## SiTe₂ in I-42d, tetragonal
GGA-PBEsol results
bulk elastic modulus: 17 GPa

## PdNiRh₄La₂B₂ in I4/mmm, tetragonal, -3% strain applied along the [001] axis
GGA-PBEsol results
wavenumber of the lowest-lying optical phonon at the Brillouin zone centre (negative if imaginary): 40.50 cm-1

## Cu2GaBS4 in I-4, S on B's site, in the growth that favours it most
r2SCAN with HSE06 band edges results
charge-state +2 formation energy (EF at the VB maximum): 3.58 eV
charge-state +1 formation energy (EF at the VB maximum): 3.07 eV
charge-state 0 formation energy (EF at the VB maximum): 3.63 eV
charge-state -1 formation energy (EF at the VB maximum): 4.90 eV
charge-state -2 formation energy (EF at the VB maximum): 6.45 eV
charge-state -3 formation energy (EF at the VB maximum): 8.58 eV

## Tm5Pt3 in P63/mcm
r²SCAN results
interband ε2 at 3 eV: 8.7
interband ε2 at 5 eV: 8.0

## CdCa₂BaCl₈ in P2/m, monoclinic
r2SCAN+rVV10 results
energy spacing of the two uppermost valence bands: 0.02 eV

## Zr2TiAl in Fm-3m
r²SCAN results
root-mean-square displacement of Zr along one axis at 298 K: 0.082 Å
root-mean-square displacement of Ti along one axis at 298 K: 0.096 Å
root-mean-square displacement of Al along one axis at 298 K: 0.096 Å

## Ga₂AgMgSr in Imm2, orthorhombic
r²SCAN results
absolute value of the nuclear quadrupole coupling constant of magnesium: 2.54 MHz
highest Mg NQR frequency: 0.730 MHz
silver electric field gradient (Vzz): 7.03 ×10²¹ V/m²
EFG asymmetry parameter η at the Ag site: 0.42

## AuZr₃C in Cmcm, orthorhombic
r²SCAN results
density of states at the Fermi level with spin-orbit coupling: 0.54 per eV per atom

## RaHgF4 in C2/c
r²SCAN results
Hg 5d orbital occupancy per atom: 9.9
mean energy of the filled mercury 5d states measured from the valence band edge: -3.94 eV
F 2p orbital occupancy per atom: 5.8
mean energy of the filled fluorine 2p states measured from the valence band edge: -2.06 eV

## Mn3Si in I-4
r²SCAN results
E_f: -0.2 eV per atom
expt.: Mn3Si (Fm-3m): formation enthalpy = -114 kJ/mol (298 K)

## SrRh4As12 in Im-3
r²SCAN results
E_f: -0.6 eV per atom

## Mg3HfCu8 in P3m1
r²SCAN results
L* value: 86
CIELAB a*: -1
colour coordinate b*: 4
C*ab: 4

## Sn₄IrRh₃La₂ in P-4m2, tetragonal
r²SCAN results
remark: metallic, and in good metals electrons carry most of the heat
K/G: 3.60
longitudinal sound velocity vL: 4.21 km/s
shear wave velocity: 1.90 km/s
average speed of sound: 2.14 km/s
characteristic Debye temperature Θ: 228 K
lower limit of lattice thermal conductivity: 0.57 W m-1 K-1

## TaAgLi₂Se₂S₂ in Fmm2, orthorhombic
GGA-PBEsol results
mean atomic volume: 23 Å^3/atom

## NbCuAl2 in P4/mmm
r²SCAN results
C11: 257 GPa
C12: 94.8 GPa
C13: 91.9 GPa
C33: 257 GPa
C44: 101 GPa
C66: 115 GPa

## MnTl₂F₄ in I4/mmm, tetragonal
r2SCAN+U results
energy separation to the next valence band of the same spin: 0.16 eV